First-principles data

## Cu3VTeS3 [No. 160]
r²SCAN+SOC results
remark: The undoped crystal's own electrons and holes change the coefficient by 10 μV/K or more up to 10¹⁸ per cm³ at 900 K, and the second set's often at heavier doping and lower temperature too. Those values hang on the gap, and on giving electrons and holes the same relaxation time. r2SCAN usually makes a gap too narrow. HSE06 gives these bands a gap of 1.56 eV
undoped Seebeck coefficient at 600 K: 488 uV/K
undoped Seebeck coefficient at 900 K: 393 uV/K

## Au7P10I [No. 162]
HSE06+SOC results
intrinsic S_aa(900 K): -65 uV/K
S_c (undoped, 600 K): -700 uV/K
S_c (undoped, 900 K): -494 uV/K

## Hf3N4 [No. 12]
r²SCAN+SOC results
remark: The undoped crystal's own electrons and holes change the coefficient by 10 μV/K or more up to 10¹⁸ per cm³ at 900 K, and the second set's often at heavier doping and lower temperature too. Those values hang on the gap, and on giving electrons and holes the same relaxation time. r2SCAN usually makes a gap too narrow. HSE06 gives these bands a gap of 1.88 eV
S (undoped, highest-σ direction, 900 K): -413 uV/K
zero-doping Seebeck coefficient at 900 K in the second most conductive principal direction: 152 uV/K
intrinsic Seebeck coefficient along the least conductive principal axis at 900 K: 260 uV/K

## AuF [No. 11]
HSE06+SOC results
undoped Seebeck coefficient at 300 K: 229 uV/K
undoped Seebeck coefficient at 600 K: 141 uV/K
undoped Seebeck coefficient at 900 K: 109 uV/K

## PdSe [No. 84]
r²SCAN+SOC results
remark: The undoped crystal's own electrons and holes change the coefficient by 10 μV/K or more up to 10²⁰ per cm³ at 300 K, up to 10²¹ at 600 K and up to 10²¹ at 900 K, and the second set's often at heavier doping and lower temperature too. Those values, of which some even have their sign reversed, hang on the overlap, and on giving electrons and holes the same relaxation time. r2SCAN can close a real gap. HSE06 gives these bands a gap of 0.29 eV
undoped Seebeck coefficient at 300 K: 10 uV/K
undoped Seebeck coefficient at 600 K: -8 uV/K
undoped Seebeck coefficient at 900 K: -38 uV/K

## Ho2Mo2C3 [No. 12]
r²SCAN+SOC results
remark: The undoped crystal's own electrons and holes change the coefficient by 10 μV/K or more up to 10²¹ per cm³ at 300 K, up to 10²¹ at 600 K and up to 10²¹ at 900 K, and the second set's often at heavier doping and lower temperature too. Those values, of which some even have their sign reversed, hang on the overlap, and on giving electrons and holes the same relaxation time. r2SCAN can close a real gap
undoped Seebeck coefficient at 300 K: -10 uV/K
undoped Seebeck coefficient at 600 K: -15 uV/K
undoped Seebeck coefficient at 900 K: -15 uV/K

## MgHgSn2P4 [No. 82]
HSE06+SOC results
intrinsic S_aa(900 K): -471 uV/K
S_c (undoped, 900 K): -409 uV/K

## BiInO2 [P63/mmc]
r²SCAN+SOC results
remark: The undoped crystal's own electrons and holes change the coefficient by 10 μV/K or more up to 10²¹ per cm³ at 300 K, up to 10²¹ at 600 K and up to 10²¹ at 900 K, and the second set's often at heavier doping and lower temperature too. Those values, of which some even have their sign reversed, hang on the overlap, and on giving electrons and holes the same relaxation time. r2SCAN can close a real gap
undoped Seebeck coefficient at 300 K: 0 uV/K
undoped Seebeck coefficient at 600 K: 1 uV/K
undoped Seebeck coefficient at 900 K: 1 uV/K

## trechmannite (AgAsS2)
r²SCAN+SOC results
undoped Seebeck coefficient at 900 K: -30 uV/K

## Hf2Ni2GaBi [No. 122]
r²SCAN+SOC results
remark: The undoped crystal's own electrons and holes change the coefficient by 10 μV/K or more up to 10¹⁹ per cm³ at 600 K and up to 10²⁰ at 900 K, and the second set's often at heavier doping and lower temperature too. Those values, of which some even have their sign reversed, hang on the gap, and on giving electrons and holes the same relaxation time. HSE06 gives these bands a gap of 0.42 eV
intrinsic S_aa(300 K): -318 uV/K
intrinsic S_aa(600 K): -145 uV/K
intrinsic S_aa(900 K): -115 uV/K
S_c (undoped, 300 K): 160 uV/K
S_c (undoped, 600 K): -20 uV/K
S_c (undoped, 900 K): -50 uV/K

## Ba5ZrN4F2 [No. 38]
HSE06+SOC results
undoped Seebeck coefficient at 900 K: -434 uV/K

## NiRhAs [P4/nmm]
r²SCAN+SOC results
remark: The undoped crystal's own electrons and holes change the coefficient by 10 μV/K or more up to 10²¹ per cm³ at 300 K, up to 10²¹ at 600 K and up to 10²¹ at 900 K, and the second set's often at heavier doping and lower temperature too. Those values, of which some even have their sign reversed, hang on the overlap, and on giving electrons and holes the same relaxation time. r2SCAN can close a real gap. HSE06 gives these bands no gap
undoped Seebeck coefficient at 300 K: -5 uV/K
undoped Seebeck coefficient at 600 K: -10 uV/K
undoped Seebeck coefficient at 900 K: -15 uV/K

## BaAu2GeSeS3 [P1]
HSE06+SOC results
undoped Seebeck coefficient at 900 K: -138 uV/K

## Ag2SnSe3 [No. 44]
r²SCAN+SOC results
remark: The undoped crystal's own electrons and holes change the coefficient by 10 μV/K or more up to 10²⁰ per cm³ at 300 K, up to 10²⁰ at 600 K and up to 10²⁰ at 900 K, and the second set's often at heavier doping and lower temperature too. Those values, of which some even have their sign reversed, hang on the overlap, and on giving electrons and holes the same relaxation time. r2SCAN can close a real gap
intrinsic S_aa(300 K): 31 uV/K
intrinsic S_aa(600 K): 7 uV/K
intrinsic S_aa(900 K): -25 uV/K
intrinsic Seebeck coefficient along the b axis at 300 K: -99 uV/K
intrinsic Seebeck coefficient along the b axis at 600 K: -114 uV/K
intrinsic Seebeck coefficient along the b axis at 900 K: -108 uV/K

## Sn3S4 [No. 12]
r²SCAN+SOC results
remark: The undoped crystal's own electrons and holes change the coefficient by 10 μV/K or more up to 10¹⁸ per cm³ at 600 K and up to 10¹⁹ at 900 K, and the second set's often at heavier doping and lower temperature too. Those values, of which some even have their sign reversed, hang on the gap, and on giving electrons and holes the same relaxation time. r2SCAN usually makes a gap too narrow. HSE06 gives these bands a gap of 0.73 eV
S (undoped, highest-σ direction, 300 K): -225 uV/K
S (undoped, highest-σ direction, 600 K): -168 uV/K
S (undoped, highest-σ direction, 900 K): -139 uV/K
zero-doping Seebeck coefficient at 300 K in the second most conductive principal direction: -308 uV/K
zero-doping Seebeck coefficient at 600 K in the second most conductive principal direction: -128 uV/K
zero-doping Seebeck coefficient at 900 K in the second most conductive principal direction: -74 uV/K

## In3AsTeSe2 [No. 8]
r²SCAN+SOC results
remark: The undoped crystal's own electrons and holes change the coefficient by 10 μV/K or more up to 10¹⁹ per cm³ at 900 K, and the second set's often at heavier doping and lower temperature too. Those values hang on the gap, and on giving electrons and holes the same relaxation time. r2SCAN usually makes a gap too narrow. HSE06 gives these bands a gap of 1.10 eV
undoped Seebeck coefficient at 600 K: -416 uV/K
undoped Seebeck coefficient at 900 K: -289 uV/K

## SnSe3 [No. 11]
r²SCAN+SOC results
remark: The undoped crystal's own electrons and holes change the coefficient by 10 μV/K or more up to 10²⁰ per cm³ at 300 K, up to 10²⁰ at 600 K and up to 10²¹ at 900 K, and the second set's often at heavier doping and lower temperature too. Those values hang on the overlap, and on giving electrons and holes the same relaxation time. r2SCAN can close a real gap. HSE06 gives these bands no gap
S (undoped, highest-σ direction, 300 K): -5 uV/K
S (undoped, highest-σ direction, 900 K): -10 uV/K
zero-doping Seebeck coefficient at 300 K in the second most conductive principal direction: 35 uV/K
zero-doping Seebeck coefficient at 600 K in the second most conductive principal direction: 56 uV/K
zero-doping Seebeck coefficient at 900 K in the second most conductive principal direction: 64 uV/K

## B2AsP [I-42d]
HSE06+SOC results
undoped Seebeck coefficient at 900 K: -92 uV/K

## Ge2TeSe [No. 160]
HSE06+SOC results
undoped Seebeck coefficient at 300 K: -124 uV/K
undoped Seebeck coefficient at 600 K: -108 uV/K
undoped Seebeck coefficient at 900 K: -100 uV/K

## orthorhombic Cu2GeSe3
r²SCAN+SOC results
remark: The undoped crystal's own electrons and holes change the coefficient by 10 μV/K or more up to 10²¹ per cm³ at 300 K, up to 10²¹ at 600 K and up to 10²¹ at 900 K, and the second set's often at heavier doping and lower temperature too. Those values, of which some even have their sign reversed, hang on the overlap, and on giving electrons and holes the same relaxation time. r2SCAN can close a real gap
S_c (undoped, 300 K): 34 uV/K
S_c (undoped, 600 K): 47 uV/K
S_c (undoped, 900 K): 56 uV/K

## Cd2SnSiAs4 [No. 82]
HSE06+SOC results
intrinsic S_aa(600 K): -561 uV/K
intrinsic S_aa(900 K): -366 uV/K
S_c (undoped, 600 K): -518 uV/K
S_c (undoped, 900 K): -332 uV/K

## SrNbO2N [No. 46]
HSE06+SOC results
undoped Seebeck coefficient at 900 K: -200 uV/K

## AgGe2As3 [No. 9]
HSE06+SOC results
intrinsic Seebeck coefficient along the least conductive principal axis at 300 K: 13 uV/K
intrinsic Seebeck coefficient along the least conductive principal axis at 600 K: -4 uV/K
intrinsic Seebeck coefficient along the least conductive principal axis at 900 K: -24 uV/K

## BaSmCuS3 [No. 63]
r²SCAN+SOC results
undoped Seebeck coefficient at 900 K: -453 uV/K